First-principles data

Compound & Symmetry & Theory & Result \\
\hline
TiSnAs2Te2 & Imm2 & optB88-vdW & volume of the conventional unit cell 307.0 Å³; number of atoms in the cell 12; volume per atom 25.59 Å³ \\
ScMg2Cu2 & P-1 & LDA & unit cell volume 88.01 Å³; number of formula units Z 1 \\
Pt2TeSe4 & #2 & r²SCAN+rVV10 & unit cell volume 1597 Å³; number of atoms in the cell 70 \\
SnZr2HfS8 & #12 & PET-OMAD-S+D3(BJ) (machine-learned potential) & cell volume 513.3 Å³; number of atoms in the cell 24; volume per atom 21.39 Å³ \\
IrTa & #123 & TPSS & cell volume V (Z = 1) 31.79 Å³ \\
Pd7Mo & #139 & r2SCAN & unit cell volume (Z = 2) 238.4 Å³ \\
Na2FeF4 & Cmmm & r²SCAN+rVV10 & unit cell volume 191.8 Å³; number of atoms in the cell 14; volume per atom 13.70 Å³ \\
LiYGeS3 & P21/m & r²SCAN+rVV10 & cell volume (12 atoms) 277.1 Å³ \\
V2TiHfGe2 & #107 & HSE06 & volume of the conventional unit cell 187.7 Å³; number of formula units Z 2 \\
H2InPO5 & #2 & HSE06 & cell volume V (18 atoms) 189.0 Å³ \\
Sn4Ta2Sc & #139 & r2SCAN & volume of the conventional unit cell 304.1 Å³; number of atoms in the cell 14 \\
AlCuNiIr & #216 & N12 & unit cell volume (Z = 4) 196.2 Å³ \\
PuCaKBr6 & #163 & r²SCAN+rVV10 & unit cell volume (Z = 2) 651.8 Å³; volume per atom 36.21 Å³ \\
Mn4NaN4 & #87 & r2SCAN & cell volume V (Z = 2) 194.8 Å³ \\
SnHfSe4 & #10 & LDA & unit cell volume 145.8 Å³; number of formula units Z 1; volume per atom 24.29 Å³ \\
TiRhCuSn & F-43m & optB88-vdW & volume of the conventional unit cell 253.8 Å³; number of formula units Z 4 \\